## cubic calcium ferrate(IV)
PET-OMat-S (machine-learned potential) results
volume of the conventional unit cell (5 atoms): 56.07 Å³

## In3BP4 (P-43m, cubic)
DFT (PBE) results
unit cell volume: 176.0 Å³
number of atoms in the cell: 8
volume per atom: 22.00 Å³

## LaMoO3 (Pnma, orthorhombic)
r2SCAN+U results
unit cell volume (Z = 4): 269.2 Å³
volume per atom: 13.46 Å³

## LaH2Br (R-3m, rhombohedral)
HSE06+D3 results
volume of the conventional unit cell (hexagonal axes, 24 atoms): 448.8 Å³

## LiBa2AuSb2 (P-6m2, hexagonal)
r2SCAN+rVV10 results
unit-cell volume: 185.8 Å³
number of formula units Z: 1

## LiCaGaF6 (P312, trigonal)
DFT (r2SCAN) results
unit cell volume (Z = 1): 108.5 Å³
volume per atom: 12.06 Å³

## GeSi3C3Sn (P3m1, trigonal)
MACE-MPA-0 (machine-learned potential) results
remark: doubtful: it relaxed to a cell whose proportions differ from the given one's by over 8%
unit cell volume (Z = 1): 114.2 Å³
volume per atom: 14.27 Å³

## ScPtNiIn (I-4m2, tetragonal)
DFT (PBEsol) results
unit cell volume (8 atoms): 128.9 Å³

## beryllium sulfate (F-43m, cubic)
PBE+D3(BJ) results
unit cell volume (24 atoms): 355.7 Å³

## SrAg4Sb2 (R-3m, rhombohedral)
r2SCAN+rVV10 results
cell volume (hexagonal axes, 21 atoms): 483.4 Å³

## V6MoSe11S3 (R3, rhombohedral)
r2SCAN+rVV10 results
volume of the conventional unit cell (hexagonal axes): 1254 Å³
number of atoms in the cell: 63

## Cr3Pb3STe5 (Cm, monoclinic)
PET-OMat-S (machine-learned potential) results
unit cell volume (Z = 2): 683.3 Å³
volume per atom: 28.47 Å³